First-principles data

Compound & Symmetry & System & Method & Result \\
\hline
SiGe & P-3m1, #164 & uniaxial strain ∥ [0001]: +3.6%, transverse dimensions constant & Tersoff (force field) & ΔE vs. the undeformed cell 14.30 meV/atom; uniaxial stress (+ tensile, − compressive) 5.833 GPa \\
zinc oxide & F-43m, #216 & +1% equibiaxial strain in (111) & Tersoff (force field) & ΔE vs. the undeformed cell 1.620 meV/atom; average of the two in-plane principal stresses (tension taken as positive) 2.205 GPa \\
FeCoAs2 & Pmn21 & -2.4% biaxial strain in the (001) plane & PET-OMAD-S (machine-learned potential) & ΔE vs. the undeformed cell 14.81 meV/atom; average of the two in-plane principal stresses (tension taken as positive) -7.850 GPa \\
zinc-blende SnGe & - & +1.6% (001) biaxial strain, out-of-plane dimension fixed & GFN1-xTB (tight binding) & ΔE vs. the undeformed cell 6.231 meV/atom; average of the two in-plane principal stresses (tension taken as positive) 2.092 GPa \\
ZrSeTe & - & atomically thin sheet, in-plane ε$_{xx}$ = ε$_{yy}$ = +3% & DFT-PBE & ΔE vs. the undeformed cell 13.00 meV/atom; average in-plane stress σ$_{2D}$ (+ tensile, − compressive) 1.637 N/m \\
cubic rubidium selenide & - & -1.5% equibiaxial strain in (001) & PET-OMat-S+D3(BJ) (machine-learned potential) & ΔE vs. the undeformed cell 1.617 meV/atom; average of the two in-plane principal stresses (tension taken as positive) -0.410 GPa \\
fluorite-type strontium chloride & - & uniaxial strain ∥ [111]: -4.5%, transverse dimensions constant & DFT-r2SCAN & ΔE vs. the undeformed cell 11.30 meV/atom; uniaxial stress (+ tensile, − compressive) -2.679 GPa \\
GaBP$_{2}$ & R3m, #160 & +2% equibiaxial strain in (0001) & PET-MAD-S 1.6+D3(BJ) (machine-learned potential) & ΔE vs. the undeformed cell 9.077 meV/atom; average of the two in-plane principal stresses (tension taken as positive) 4.571 GPa \\